Nb4Mn3Fe (space group Pmmm) | SCAN+rVV10 (remark: other calculations of this phase find no net moment) | magnetic moment: 1.17 μB per formula unit
CrNbN2 (space group R-3m) | PBEsol (remark: another spin order may be lower) | total spin moment: 1.88 μB/formula unit
K3NaMn2Cl9 (space group P-3m1) | r2SCAN+U+rVV10 | magnetic moment: 9.0 μB per formula unit
HfGe2O6 (space group P42/mnm) | r2SCAN | magnetic moment: 0.00 μB per formula unit
CuTaNbS4 (space group P3m1) | r2SCAN+rVV10 | total spin moment per formula unit: 0.00 μB
P3O4F5 (space group P1) | r2SCAN+D4 | magnetic moment per formula unit: 0.00 μB
NaLuMg6S8 (space group Immm) | HSE06 | net moment: 0.00 μB/formula unit
Y2Mn3NiGe4 (space group C222) | PBEsol (remark: another spin order may be lower) | total magnetic moment: 5.11 μB per formula unit
TbCdGa (space group P-62m) | r2SCAN (remark: 4f moments left out) | magnetic moment per formula unit: 0.00 μB
Cr2Rh5Pt (space group I4/mmm) | LDA (remark: another spin order may be lower) | magnetic moment: 2.71 μB per formula unit
K2Li4Au3 (space group I4/mmm) | r2SCAN | net moment: 0.00 μB per formula unit
CsTlF3 (space group Fm-3m) | PBE | net moment per formula unit: 0.00 μB
Ba2YIrO6 (space group Fm-3m) | r2SCAN | net moment: 2.0 μB/formula unit
La8Co (space group Fm-3m) | r2SCAN | magnetic moment: 2.66 μB per formula unit
Eu3WO6(BO3) (space group P63) | r2SCAN | net moment: 18.00 μB per formula unit
LaIrS3 (space group Pnma) | r2SCAN | total magnetic moment: 0.00 μB/formula unit
CuAlI4 (space group P-43n) | r2SCAN+rVV10 | total spin moment: 0.00 μB per formula unit
La4ScN5 (space group C2/m) | r2SCAN | magnetic moment: 0.00 μB per formula unit
SrGa2Te4 (space group I-4) | HSE06 | total magnetic moment per formula unit: 0.00 μB
AlWO4 (space group P21/m) | r2SCAN+U | magnetic moment: 0.00 μB/formula unit
RbMn4O8 (space group C2/m) | r2SCAN+U | total magnetic moment: 13.0 μB per formula unit
Na2CdSiO4 (space group Pc) | r2SCAN | magnetic moment per formula unit: 0.00 μB
Lu2Rh17 (space group R-3m) | r2SCAN | magnetic moment: 4.27 μB per formula unit
rutile CoF2 | RPBE (remark: in its own antiferromagnetic order) | magnetic moment per formula unit: 0.00 μB
ScIn3O6 (space group P6/mmm) | r2SCAN | magnetic moment: 0.00 μB per formula unit
Mn3STe2 (space group Imm2) | r2SCAN (remark: not the ground state) | net moment: 15.0 μB per formula unit
Hg6Cd11SnSe6S12 (space group P1) | r2SCAN+rVV10 | total spin moment per formula unit: 0.00 μB
Ti2PbO (space group P63/mmc) | r2SCAN | net moment per formula unit: 0.00 μB
MnCoAs4 (space group P2/m) | rVV10 (remark: another spin order may be lower) | total magnetic moment: 0.86 μB per formula unit
SrCo2B2 (space group I4/mmm) | r2SCAN | magnetic moment per formula unit: 0.00 μB
FeIr4In3 (space group P4/mmm) | GAM (remark: doubtful: it relaxed to a cell whose proportions differ from the given one's by over 8%; another spin order may be lower) | net magnetic moment: 4.81 μB/formula unit
LiCoAl2 (space group P4/mmm) | r2SCAN | magnetic moment per formula unit: 0.00 μB